Calculated properties

compound & symmetry & method & result \\
\hline
Cs2O3Zn2 & C2/m, no. 12 & r²SCAN & unit cell volume 261.2 Å³; number of atoms in the cell 14 \\
Al2Au3GaHf3Zn3 & P-1, no. 2 & r²SCAN & unit cell volume 406.2 Å³; number of atoms in the cell 24; volume per atom 16.92 Å³ \\